Computed values

NbNi (#129) by DFT-PBEsol -> unit cell volume (4 atoms) 56.49 Å³
AuCu2I3 (#156) by PET-OMat-S (machine-learned potential) -> unit cell volume 360.1 Å³, number of atoms in the cell 12
SrWNiAs2 (#119) by DFT-r2SCAN -> unit cell volume 201.6 Å³, number of atoms in the cell 10
CrP2 (P63/mmc) by SOGGA11 -> unit cell volume 88.50 Å³, number of formula units Z 2, volume per atom 14.75 Å³
NiIrSb2 (#164) by DFT-r2SCAN -> unit cell volume 73.72 Å³, number of atoms in the cell 4
2H ε-GaSe by r2SCAN+D3(BJ) -> unit cell volume 196.5 Å³, number of formula units Z 4
frankdicksonite (BaF2) by DFT-r2SCAN -> unit cell volume 237.6 Å³, number of atoms in the cell 12
NaLi3Ga4S8 (#81) by PET-MAD-S 1.6 (machine-learned potential) -> unit cell volume 334.9 Å³, number of formula units Z 1
GaAsO4 (I41/amd) by DFT-r2SCAN -> unit cell volume 248.4 Å³, number of atoms in the cell 24
CsNaBeF4 (P63) by DFT-PBEsol -> unit cell volume (14 atoms) 250.4 Å³
Ti4WN5 (Fmmm) by DFT-r2SCAN -> unit cell volume (Z = 4) 386.5 Å³
Ni3Ge4 (#12) by DFT-PBEsol -> unit cell volume 194.5 Å³, number of atoms in the cell 14
CaHfIrGa (#216) by DFT-r2SCAN -> unit cell volume (Z = 4) 282.2 Å³, volume per atom 17.64 Å³
Sc3Al2N5 (I-4m2) by r2SCAN+rVV10 -> unit cell volume 254.4 Å³, number of formula units Z 2
Rb2MoO4 (Pnma) by r2SCAN+rVV10 -> unit cell volume (28 atoms) 550.5 Å³
LaYAl2 (#123) by MS0 -> unit cell volume 100.0 Å³, number of formula units Z 1, volume per atom 25.01 Å³
SrTaF7 (#4) by DFT-r2SCAN -> unit cell volume 289.6 Å³, number of atoms in the cell 18, volume per atom 16.09 Å³
Bi2NbO5 (#13) by r2SCAN+rVV10 -> unit cell volume 972.8 Å³, number of atoms in the cell 64
Mn2Ni3Cu (#123) by DFT-r2SCAN -> unit cell volume 71.00 Å³, number of formula units Z 1
Sr2ZnGe2OS6 (P-421m) by r2SCAN+rVV10 -> unit cell volume 544.6 Å³, number of atoms in the cell 24
BaSrLa2N2Se2 (#7) by DFT-r2SCAN -> unit cell volume 461.6 Å³, number of formula units Z 2, volume per atom 28.85 Å³
ZrTi2N3 (#139) by DFT-r2SCAN -> unit cell volume 125.9 Å³, number of atoms in the cell 12
Hf2V2C3N (Pmmm) by DFT-HSE06 -> unit cell volume (Z = 1) 85.37 Å³
TiPdSi (#189) by optB88-vdW -> unit cell volume (Z = 3) 135.1 Å³, volume per atom 15.01 Å³